First-principles data

Compound	Symmetry	Theory	Result
rhombohedral potassium cerium samarium sulfide K3CeSm3S8	R-3m	r²SCAN+rVV10	unit cell volume (hexagonal axes, 45 atoms) 1277 Å³
tetragonal zirconium tantalum nitride Zr4TaN5	I4/mmm	r2SCAN	unit cell volume (20 atoms) 235.0 Å³; volume per atom 11.75 Å³
PdNi7	R-3m	PBEsol	unit cell volume (hexagonal axes) 264.9 Å³; number of formula units Z 3
cubic intermetallic LiNiIn2	Fm-3m	r²SCAN+rVV10	unit cell volume (Z = 4) 253.3 Å³
RuIr	R-3m	SevenNet-l3i5 (machine-learned potential)	unit cell volume (hexagonal axes) 85.49 Å³; number of formula units Z 3
cubic intermetallic Mo2Rh	Fm-3m	PBE	unit cell volume (Z = 4) 214.3 Å³
monoclinic praseodymium manganese titanium oxide Pr2MnTiO6	P2_1/c	r²SCAN+U	unit cell volume (Z = 2) 252.6 Å³
orthorhombic gadolinium manganese phosphide GdMn5P3	Cmcm	PBE+U	unit cell volume 487.8 Å³; number of formula units Z 4; volume per atom 13.55 Å³
ZrTiZn2Si4	P4mm	r²SCAN+SOC	unit cell volume 120.2 Å³; number of atoms in the cell 8
rhombohedral hafnium zirconium titanium sulfide Hf2Zr2TiS10	R-3m	SevenNet-l3i5 (machine-learned potential)	unit cell volume (hexagonal axes) 845.1 Å³; number of formula units Z 3; volume per atom 18.78 Å³
tetragonal calcium rhodium phosphide CaRhP	I4_1md	r2SCAN	unit cell volume (Z = 4) 228.6 Å³; volume per atom 19.05 Å³
trigonal Hf3SiNb2N6	P-3m1	WC	unit cell volume (12 atoms) 128.4 Å³; volume per atom 10.70 Å³
monoclinic ScBS3	C2/m	PBEsol	unit cell volume 318.9 Å³; number of atoms in the cell 20
Ti2Ag	I4/mmm	HSE12s	unit cell volume 102.8 Å³; number of formula units Z 2
orthorhombic intermetallic RhCu	Cmmm	PBE	unit cell volume (4 atoms) 54.02 Å³; volume per atom 13.50 Å³
rhombohedral ZnInAsSe	R3m	SevenNet-0 (machine-learned potential)	unit cell volume (hexagonal axes) 323.1 Å³; number of atoms in the cell 12
trigonal ordered PtS0.5Se1.5	P3m1	PBE+D3(BJ)	unit cell volume (12 atoms) 229.0 Å³; volume per atom 19.09 Å³
Mg9Si2Te12	P-31m	r²SCAN+rVV10	unit cell volume 636.2 Å³; number of atoms in the cell 23; volume per atom 27.66 Å³
TaRu3Si	Cmcm	PBE	unit cell volume 289.0 Å³; number of atoms in the cell 20; volume per atom 14.45 Å³
ZrNbN2	Pmma	HSE06	unit cell volume (Z = 2) 89.02 Å³; volume per atom 11.13 Å³
monoclinic Ga2Al3As2Sb3	Cm	PET-OMAD-S (machine-learned potential)	unit cell volume 526.9 Å³; number of formula units Z 2
hcp platinum	-	PBEsol	unit cell volume 30.19 Å³; number of atoms in the cell 2; volume per atom 15.09 Å³
VON	P4/nmm	r²SCAN+D4	unit cell volume (Z = 2) 70.32 Å³
Cd3BeSe2Te2	P3m1	PBE	unit cell volume (Z = 1) 234.6 Å³
hexagonal intermetallic Mg2PtAl	P6_3/mmc	HSE06	unit cell volume 141.6 Å³; number of formula units Z 2
hexagonal intermetallic MnPtAl	P6_3/mmc	r2SCAN	unit cell volume (Z = 2) 89.40 Å³; volume per atom 14.90 Å³
monoclinic cesium barium plutonium oxide CsBa2PuO6	P2_1/c	r²SCAN+U	unit cell volume 392.4 Å³; number of formula units Z 2
tetragonal Ag2ZnSiO4	I-42m	HSE06	unit cell volume (16 atoms) 207.5 Å³
tetragonal intermetallic TaVSn2	I4mm	MS-B86bl	unit cell volume (8 atoms) 165.1 Å³
HgCdTe2	R3m	SevenNet-l3i5 (machine-learned potential)	unit cell volume (hexagonal axes) 440.4 Å³; number of formula units Z 3; volume per atom 36.70 Å³
tetragonal intermetallic SrAu5Zn	I-4m2	PET-MAD-S 1.6 (machine-learned potential)	unit cell volume 276.6 Å³; number of formula units Z 2; volume per atom 19.76 Å³
orthorhombic calcium lutetium sulfide CaLu2S4	Pnma	r2SCAN	unit cell volume (28 atoms) 631.7 Å³